Calculated properties

Crystal & Symmetry & Method & Remark & Result & observed \\
\hline
Tl2SrVCl6 & R-3 & HSE06 & - & theoretical lowest direct bandgap 3.53 eV; theoretical band gap with SOC 3.25 eV & - \\
Na4CrSbO6 & C2 & HSE06 & - & theoretical lowest direct bandgap 4.25 eV; theoretical band gap with SOC 4.20 eV & - \\
Ba$_3$O$_9$Ti$_2$Zr & P$\bar{3}$m1 & HSE06 & - & theoretical lowest direct bandgap 3.77 eV; theoretical band gap with SOC 3.59 eV & - \\
C$_{18}$H$_{26}$ & P$\bar{1}$ & HSE06 & - & theoretical lowest direct bandgap 3.87 eV; theoretical band gap with SOC 3.75 eV & - \\
Tl3Tb2DyTe6 & C2/m & HSE06 & 4f levels left out & theoretical lowest direct bandgap 1.63 eV; theoretical band gap with SOC 0.82 eV; theoretical smallest same-k valence-to-conduction gap with SOC 1.38 eV & - \\
C12H20Si2 & C2221 & HSE06 & - & theoretical lowest direct bandgap 6.06 eV; theoretical band gap with SOC 6.05 eV & - \\
AcBi$_2$Cs$_3$Se$_6$ & C2/m & HSE06 & - & theoretical lowest direct bandgap 2.67 eV; theoretical band gap with SOC 2.04 eV; theoretical smallest same-k valence-to-conduction gap with SOC 2.05 eV & - \\
C11H13N5O4S & P-1 & HSE06 & - & theoretical lowest direct bandgap 4.00 eV; theoretical band gap with SOC 3.96 eV & - \\
CuMgPtO4 & Imma & HSE06 & - & theoretical lowest direct bandgap 2.18 eV & - \\
MnNa$_2$Np$_2$S$_6$ & C2/m & HSE06 & - & theoretical lowest direct bandgap 2.08 eV & - \\
lithium niobate-type magnesium titanate & - & HSE06 & - & theoretical lowest direct bandgap 5.32 eV; theoretical band gap with SOC 5.10 eV & MgTiO3 (R-3): band gap = 3.7 eV (298 K) \\
AgAlCl$_5$ & C2/c & r2SCAN+rVV10 & - & theoretical lowest direct bandgap 0.47 eV & - \\
ZnTe (zinc telluride) & F$\bar{4}$3m & GW (G0W0@r2SCAN) & - & theoretical lowest direct bandgap 2.64 eV; VBM quasiparticle weight Z 0.78; QP weight at the CBM 0.80; theoretical band gap with SOC 2.37 eV; theoretical smallest same-k valence-to-conduction gap with SOC 2.37 eV & band gap = 2.26 eV (298 K), band gap = 2.25 eV (cubic, 300 K) \\
ordered Mg$_{0.75}$Hg$_{0.25}$Br$_2$ & R$\bar{3}$m & HSE06 & - & theoretical lowest direct bandgap 2.87 eV; theoretical band gap with SOC 2.82 eV; theoretical smallest same-k valence-to-conduction gap with SOC 2.82 eV & - \\
KCdMnCl5 & C2/c & r2SCAN+U+rVV10 & - & theoretical lowest direct bandgap 3.82 eV & - \\
BMg$_2$N$_3$Zn & P6$_3$/mmc & HSE06 & - & theoretical lowest direct bandgap 2.08 eV & - \\
CuS$_5$Sn$_2$U & Cmc2$_1$ & r2SCAN+rVV10 & - & theoretical lowest direct bandgap 0.19 eV; theoretical band gap with SOC 0.00 eV & - \\
BiRhS & P2$_1$3 & r2SCAN & - & theoretical lowest direct bandgap 0.94 eV & - \\
I$_6$PdSe$_2$ & P$\bar{1}$ & r2SCAN+rVV10 & - & theoretical lowest direct bandgap 0.85 eV; theoretical band gap with SOC 0.80 eV & - \\
Ba$_2$Fe$_6$O$_{11}$ & Pnnm & HSE06 & - & theoretical lowest direct bandgap 3.19 eV & - \\
Sr2CaAsN & P4/mmm & HSE06 & - & theoretical lowest direct bandgap 0.94 eV; theoretical band gap with SOC 0.92 eV & - \\
CuAl2Se3I & Cm & HSE06 & - & theoretical lowest direct bandgap 2.42 eV; density ρ 4.44 g/cm^3; decomposition energy (negative if stable) 41 meV/atom & - \\
C$_{20}$H$_{30}$Cl$_2$O$_2$P$_2$Pt & P$\bar{1}$ & HSE06 & - & theoretical lowest direct bandgap 4.29 eV; theoretical band gap with SOC 4.18 eV; theoretical smallest same-k valence-to-conduction gap with SOC 4.22 eV & - \\
C$_{10}$H$_{24}$N$_2$NiO$_6$ & C2 & HSE06 & - & theoretical lowest direct bandgap 5.75 eV & - \\